Computed values

## Ta5VRu4 (P4/mmm)
r²SCAN results
nearest neighbours (Ta–Ru): 2.67 Å
nearest neighbours (Ta–V): 2.68 Å

## ZnFeP2O8 (#11)
r2SCAN+U results
nearest neighbours (P–O): 1.51 Å
nearest neighbours (Fe–O): 1.91 Å
nearest neighbours (Zn–O): 1.93 Å

## Ga27As25N2 (R3m)
r²SCAN results
nearest neighbours (Ga–N): 2.06 Å
nearest neighbours (Ga–As): 2.42 Å

## DyBi (Fm-3m)
r2SCAN+rVV10 results
nearest neighbours (Dy–Bi): 3.13 Å

## NaTl2WF6 (C2/m)
r2SCAN+U results
nearest neighbours (W–F): 2.08 Å
nearest neighbours (Na–F): 2.24 Å
nearest neighbours (Tl–F): 2.96 Å

## Ca2GeSiN4 (#82)
r²SCAN results
nearest neighbours (Si–N): 1.76 Å
nearest neighbours (Ge–N): 1.86 Å
nearest neighbours (Ca–N): 2.40 Å

## Ir2Ni6Mn (#2)
r²SCAN results
nearest neighbours (Ni–Ni): 2.43 Å
nearest neighbours (Ni–Ir): 2.51 Å
nearest neighbours (Mn–Ni): 2.56 Å

## CsPdH2 (Cmcm)
r²SCAN results
nearest neighbours (Pd–H): 1.74 Å
nearest neighbours (Cs–H): 3.16 Å

## AuPt2Mg8 (#12)
r²SCAN results
nearest neighbours (Mg–Pt): 2.66 Å
nearest neighbours (Mg–Au): 2.76 Å

## Ba2IrIn (Cm)
r2SCAN+rVV10 results
nearest neighbours (Ir–In): 2.69 Å
nearest neighbours (Ba–Ir): 3.16 Å

## Li2KBN2 (#139)
r²SCAN results
nearest neighbours (B–N): 1.34 Å
nearest neighbours (Li–N): 2.17 Å
nearest neighbours (K–B): 2.77 Å

## La4Sb2AsN2 (#12)
r2SCAN+rVV10 results
nearest neighbours (La–N): 2.25 Å
nearest neighbours (Sb–Sb): 2.77 Å
nearest neighbours (La–As): 3.00 Å

## Bi5PtSr8 (#82)
r2SCAN+rVV10 results
nearest neighbours (Sr–Pt): 3.18 Å
nearest neighbours (Sr–Bi): 3.32 Å

## PuKRbBr6 (#9)
r2SCAN+U results
nearest neighbours (Pu–Br): 2.76 Å
nearest neighbours (K–Br): 3.39 Å
nearest neighbours (Rb–Br): 3.46 Å

## Hg4Pt (#229)
r²SCAN results
nearest neighbours (Pt–Hg): 2.72 Å

## Rb2NpBr4Cl2 (C2/m)
r2SCAN+rVV10 results
nearest neighbours (Np–Cl): 2.57 Å
nearest neighbours (Np–Br): 2.77 Å
nearest neighbours (Rb–Cl): 3.33 Å